Computed values

rVV10 predicts that Cu2VTe4 (P-42m) has a unit-cell volume (Z = 1) of 199.1 Å³.

r2SCAN gives Nb2ZrN3 (Immm, No. 71) a volume of the unit cell of 134.7 Å³ and a number of formula units Z of 2.

r2SCAN predicts that TaO (Pm-3m, No. 221) has a unit-cell volume of 74.52 Å³ and a number of formula units Z of 3.

MACE-MPA-0 (machine-learned potential) predicts that NbCo2 (P-3m1) has a cell volume of 41.06 Å³ and a number of formula units Z of 1.

HSE06+D3 predicts that CeCoIn5 (P4/mmm) has a cell volume (7 atoms) of 156.5 Å³.

r2SCAN predicts that Ni3ZrB (Pm-3m, No. 221) has a conventional cell volume of 59.63 Å³ and a number of formula units Z of 1.

r2SCAN gives delafossite CuInO2 (R-3m) a unit cell volume (hexagonal axes) of 164.0 Å³ and a number of atoms in the cell of 12.

r2SCAN gives ZrCu2Na2S4 (C2/m, No. 12) a unit cell volume of 333.0 Å³, a number of formula units Z of 2 and a volume per atom of 18.50 Å³.

r²SCAN-L gives Pd4AgGaP (P4/mmm) a unit cell volume (Z = 1) of 108.5 Å³.

r2SCAN gives Zr2PtAl3 (R-3m) a conventional cell volume (hexagonal axes, Z = 3) of 310.3 Å³.

SevenNet-0 (machine-learned potential) gives Nb2ScLaSi2 (Ima2, No. 46) (remark: doubtful: it relaxed to a cell whose proportions differ from the given one's by over 8%) a unit-cell volume (48 atoms) of 1001 Å³ and a volume per atom of 20.86 Å³.

SevenNet-0 (machine-learned potential) gives CoSi2 (I4/mcm, No. 140) a volume of the conventional unit cell (Z = 4) of 147.5 Å³.

PBE predicts that enargite Cu3AsS4 has a unit cell volume of 299.4 Å³ and a number of formula units Z of 2.

r2SCAN predicts that ZnNiY4 (F-43m, No. 216) has a volume of the unit cell (Z = 16) of 2370 Å³.

PBEsol predicts that B2 AgSc (Pm-3m, No. 221) has a cell volume V (Z = 1) of 38.70 Å³ and a volume per atom of 19.35 Å³.

r2SCAN gives CrTi2 (I4/mmm, No. 139) a conventional cell volume (6 atoms) of 90.56 Å³.

r2SCAN predicts that OsBa2RbO5 (Immm, No. 71) has a cell volume of 307.8 Å³ and a number of atoms in the cell of 18.

PBE gives La2OS (R-3m, No. 166) a unit cell volume (hexagonal axes) of 253.2 Å³, a number of formula units Z of 3 and a volume per atom of 21.10 Å³.

r2SCAN gives Hg2SiSe4 (I-42m, No. 121) a unit cell volume of 394.5 Å³ and a number of atoms in the cell of 14.

r2SCAN predicts that AlGa2Sc2As5 (I-4m2, No. 119) has a unit cell volume (20 atoms) of 500.6 Å³.

PBEsol gives V5TiC4N2 (C2, No. 5) (remark: doubtful: it relaxed to a cell whose proportions differ from the given one's by over 8%) a unit cell volume of 211.4 Å³, a number of formula units Z of 2 and a volume per atom of 8.807 Å³.

r2SCAN gives Ir2ScLi3Sb2 (I-42d, No. 122) a cell volume (Z = 4) of 512.3 Å³ and a volume per atom of 16.01 Å³.

r²SCAN+U gives CrScO4 (Cmmm, No. 65) a cell volume V of 127.7 Å³, a number of formula units Z of 2 and a volume per atom of 10.64 Å³.

r2SCAN predicts that CrMg16Sr7O24 (Cm, No. 8) has a cell volume V (Z = 2) of 1167 Å³.